First-principles data

DFT (r2SCAN) run on PbFCl-type lanthanum oxychloride finished: unit cell volume = 117.8 Å³, number of formula units Z = 2
MS2 run on pyrite-type titanium dioxide [Pa-3] finished: unit cell volume = 115.3 Å³, number of atoms in the cell = 12
r2SCAN+rVV10 run on Rb2ZnSnTe4 [C2/c] finished: unit cell volume = 2460 Å³, number of atoms in the cell = 64, volume per atom = 38.43 Å³
GFN1-xTB (tight binding) run on Mo2S3Se [P3m1] (remark: doubtful: it relaxed to a cell whose proportions differ from the given one's by over 8%) finished: unit cell volume = 110.7 Å³, number of formula units Z = 1
WC run on In2SiGeO6 [P31m] finished: unit cell volume = 143.0 Å³, number of atoms in the cell = 10, volume per atom = 14.30 Å³
LAK run on Bi3InN4 [Pm-3m] finished: unit cell volume = 131.9 Å³, number of formula units Z = 1
DFT (r2SCAN) run on PbPaF7 [P21/m] finished: unit cell volume = 270.7 Å³, number of atoms in the cell = 18
DFT (PBE) run on Fe4Co3Pt [P4/mmm] finished: unit cell volume (8 atoms) = 97.51 Å³
r2SCAN+U run on MgNiSnO4 [Imma] finished: unit cell volume = 321.2 Å³, number of formula units Z = 4
r2SCAN+rVV10 run on AlSbSiO6 [P42nm] finished: unit cell volume = 167.0 Å³, number of formula units Z = 2
HISS+SOC run on BaSnV2O8 [P-3m1] finished: unit cell volume = 193.3 Å³, number of atoms in the cell = 12, volume per atom = 16.11 Å³
DFT (r2SCAN) run on Al5BO [C2] finished: unit cell volume (Z = 4) = 499.8 Å³
DFT (PBEsol) run on TiRu2MoN4 [P-3m1] finished: unit cell volume (8 atoms) = 77.58 Å³
Tersoff (force field) run on germanium-III finished: unit cell volume = 261.4 Å³, number of atoms in the cell = 12
rVV10 run on lanthanum calcium oxyborate (Ca4LaO(BO3)3) [Cm] finished: unit cell volume (Z = 2) = 472.7 Å³
r2SCAN+rVV10 run on LiAg2I3 [Imm2] finished: unit cell volume (Z = 2) = 403.2 Å³
DFT (r2SCAN) run on Mn4HgSTe4 [R3m] (remark: not the ground state) finished: unit cell volume (hexagonal axes) = 922.7 Å³, number of formula units Z = 3
DFT (PBEsol) run on YNbSi4 [I4/mmm] finished: unit cell volume = 219.6 Å³, number of formula units Z = 2
PET-OMat-S (machine-learned potential) run on TaCu2 [P6/mmm] finished: unit cell volume (3 atoms) = 41.47 Å³
DFT (r2SCAN) run on NbNiB2 [Pnma] finished: unit cell volume (Z = 4) = 153.8 Å³
DFT (PBEsol) run on tristrontium silicate (Sr3SiO5) [P4/ncc] finished: unit cell volume (36 atoms) = 515.9 Å³, volume per atom = 14.33 Å³
DFT (r2SCAN) run on AlIn3Cu2 [Fmm2] finished: unit cell volume = 440.0 Å³, number of atoms in the cell = 24
r2SCAN+rVV10 run on Ga3S7 [P-1] finished: unit cell volume (Z = 4) = 896.4 Å³
r2SCAN+U run on CaV3O5 [P21/m] finished: unit cell volume (18 atoms) = 189.9 Å³, volume per atom = 10.55 Å³